First-principles data

AgMnO4 (silver permanganate) [P21/c] was studied in HSE06 + spin-orbit coupling, where its intrinsic S at 900 K equals 188 μV K⁻¹.

Nb8SrO14 [Pbam] was studied in r²SCAN + spin-orbit coupling (remark: The undoped crystal's own electrons and holes change the coefficient by 10 μV/K or more up to 10¹⁸ per cm³ at 300 K, up to 10²⁰ at 600 K and up to 10²¹ at 900 K, and the second set's often at heavier doping and lower temperature too. Those values, of which some even have their sign reversed, hang on the gap, and on giving electrons and holes the same relaxation time. r2SCAN usually makes a gap too narrow. HSE06 gives these bands a gap of 0.92 eV), where its a-axis Seebeck coefficient αa (undoped, T = 300 K) equals -274 μV K⁻¹, its a-axis Seebeck coefficient αa (undoped, T = 600 K) equals -228 μV K⁻¹, its a-axis Seebeck coefficient αa (undoped, T = 900 K) equals -176 μV K⁻¹, its undoped thermopower at 300 K with ∇T along b equals 166 μV K⁻¹, its undoped thermopower at 600 K with ∇T along b equals 30 μV K⁻¹ and its undoped thermopower at 900 K with ∇T along b equals -6 μV K⁻¹.

Ba2AlTe4 [P21/m] was studied in HSE06 + spin-orbit coupling, where its thermopower S at 300 K (undoped, direction of third-highest electrical conductivity) equals 37 μV K⁻¹, its thermopower S at 600 K (undoped, direction of third-highest electrical conductivity) equals 35 μV K⁻¹ and its thermopower S at 900 K (undoped, direction of third-highest electrical conductivity) equals 123 μV K⁻¹.

Within r²SCAN + spin-orbit coupling, NiN2Se2 [C2/m] (remark: The undoped crystal's own electrons and holes change the coefficient by 10 μV/K or more up to 10²⁰ per cm³ at 300 K, up to 10²⁰ at 600 K and up to 10²⁰ at 900 K, and the second set's often at heavier doping and lower temperature too. Those values, of which some even have their sign reversed, hang on the gap, and on giving electrons and holes the same relaxation time. r2SCAN usually makes a gap too narrow. HSE06 gives these bands a gap of 0.30 eV) is found to have an intrinsic thermopower along the most conductive direction at 300 K of -36 μV K⁻¹, an intrinsic thermopower along the most conductive direction at 600 K of -68 μV K⁻¹, an intrinsic thermopower along the most conductive direction at 900 K of -78 μV K⁻¹, a thermopower S at 300 K (undoped, direction of second-highest electrical conductivity) of -56 μV K⁻¹, a thermopower S at 600 K (undoped, direction of second-highest electrical conductivity) of -80 μV K⁻¹ and a thermopower S at 900 K (undoped, direction of second-highest electrical conductivity) of -85 μV K⁻¹.

ZnCaSrN2 [I4mm] was studied in r²SCAN + spin-orbit coupling (remark: The undoped crystal's own electrons and holes change the coefficient by 10 μV/K or more up to 10¹⁸ per cm³ at 900 K, and the second set's often at heavier doping and lower temperature too. Those values hang on the gap, and on giving electrons and holes the same relaxation time. r2SCAN usually makes a gap too narrow. HSE06 gives these bands a gap of 1.68 eV), where its intrinsic S at 600 K equals 5 μV K⁻¹ and its intrinsic S at 900 K equals -4 μV K⁻¹.

Within r²SCAN + spin-orbit coupling, Cu4HfTe4 [I-42m] (remark: The undoped crystal's own electrons and holes change the coefficient by 10 μV/K or more up to 10¹⁸ per cm³ at 900 K, and the second set's often at heavier doping and lower temperature too. Those values hang on the gap, and on giving electrons and holes the same relaxation time. r2SCAN usually makes a gap too narrow. HSE06 gives these bands a gap of 1.88 eV) is found to have an a-axis Seebeck coefficient αa (undoped, T = 900 K) of 125 μV K⁻¹ and an intrinsic c-axis thermopower at 900 K of -183 μV K⁻¹.

Within HSE06 + spin-orbit coupling, HgMgTe2 [R3m] is found to have an intrinsic S at 600 K of -418 μV K⁻¹ and an intrinsic S at 900 K of -291 μV K⁻¹.

Within HSE06 + spin-orbit coupling, AlInSb2 [R3m] is found to have an intrinsic S at 600 K of -336 μV K⁻¹ and an intrinsic S at 900 K of -246 μV K⁻¹.

Within HSE06 + spin-orbit coupling, Mg2Sr2As3 [C2/m] is found to have an intrinsic S at 600 K of -8 μV K⁻¹ and an intrinsic S at 900 K of 34 μV K⁻¹.

Ga2Cu2TeSe3 [C2] was studied in r²SCAN + spin-orbit coupling (remark: The undoped crystal's own electrons and holes change the coefficient by 10 μV/K or more up to 10¹⁸ per cm³ at 600 K and up to 10¹⁹ at 900 K, and the second set's often at heavier doping and lower temperature too. Those values, of which some even have their sign reversed, hang on the gap, and on giving electrons and holes the same relaxation time. r2SCAN usually makes a gap too narrow. HSE06 gives these bands a gap of 1.22 eV), where its thermopower S at 300 K (undoped, direction of third-highest electrical conductivity) equals -682 μV K⁻¹, its thermopower S at 600 K (undoped, direction of third-highest electrical conductivity) equals -329 μV K⁻¹ and its thermopower S at 900 K (undoped, direction of third-highest electrical conductivity) equals -212 μV K⁻¹.

Within HSE06 + spin-orbit coupling, MgSrGe [Pnma] is found to have an intrinsic S at 300 K of -237 μV K⁻¹, an intrinsic S at 600 K of -130 μV K⁻¹ and an intrinsic S at 900 K of -79 μV K⁻¹.

Within HSE06 + spin-orbit coupling, TiHfMg2N4 [P2/m] is found to have an intrinsic thermopower along the most conductive direction at 900 K of -232 μV K⁻¹, a thermopower S at 900 K (undoped, direction of second-highest electrical conductivity) of -114 μV K⁻¹ and a thermopower S at 900 K (undoped, direction of third-highest electrical conductivity) of -370 μV K⁻¹.

Na2CS3 (sodium thiocarbonate) [C2/c] was studied in r²SCAN + spin-orbit coupling, where its intrinsic thermopower along the most conductive direction at 900 K equals -49 μV K⁻¹, its thermopower S at 900 K (undoped, direction of second-highest electrical conductivity) equals -237 μV K⁻¹ and its thermopower S at 900 K (undoped, direction of third-highest electrical conductivity) equals -854 μV K⁻¹.

AlGa2Te3 [C2/m] was studied in r²SCAN + spin-orbit coupling, where its intrinsic thermopower along the most conductive direction at 900 K equals -301 μV K⁻¹, its thermopower S at 900 K (undoped, direction of second-highest electrical conductivity) equals 512 μV K⁻¹ and its thermopower S at 900 K (undoped, direction of third-highest electrical conductivity) equals -747 μV K⁻¹.

B2 ZrRu [Pm-3m] was studied in r²SCAN + spin-orbit coupling (remark: The undoped crystal's own electrons and holes change the coefficient by 10 μV/K or more up to 10²¹ per cm³ at 300 K, up to 10²¹ at 600 K and up to 10²¹ at 900 K, and the second set's often at heavier doping and lower temperature too. Those values hang on the overlap, and on giving electrons and holes the same relaxation time. HSE06 gives these bands no gap), where its intrinsic S at 300 K equals 4 μV K⁻¹, its intrinsic S at 600 K equals 7 μV K⁻¹ and its intrinsic S at 900 K equals 8 μV K⁻¹.

Within r²SCAN + spin-orbit coupling, AgBO2 (silver metaborate) [I-42d] is found to have an intrinsic S at 900 K of -773 μV K⁻¹.